monolayer BiOI on Bi(0001)
functional: r²SCAN+rVV10
unrelaxed separation energy per unit area: 0.272 J m⁻²
out-of-plane spacing between the 2D layer and the electrode: 3.226 Å
contact work function: 4.218 eV
vacuum level shift on adding the 2D layer: 0.210 eV

rhombohedral Ca6Cr2N6H (R-3)
functional: DFT-r2SCAN
number of electrons in occupied 3d states per Cr atom: 4.5
occupied Cr 3d band center relative to the valence band maximum: -3.31 eV
number of electrons in occupied 2p states per N atom: 4.5
occupied N 2p band center relative to the valence band maximum: -3.41 eV
number of electrons in occupied 1s states per H atom: 1.6
occupied H 1s band center relative to the valence band maximum: -4.09 eV

C14 Laves phase NbFe2
functional: DFT-r2SCAN
absorptive part of the interband relative permittivity at 3 eV: 16
absorptive part of the interband relative permittivity at 5 eV: 10

triclinic C7H7NO3 (P-1)
functional: r²SCAN+rVV10 shifted to the HSE06 gap
n(589 nm) at 26° from the b axis: 1.54
refractive index for 589 nm light polarised at an angle of 44° to the a-axis: 1.99
RI at 589 nm (38° from the c axis): 2.28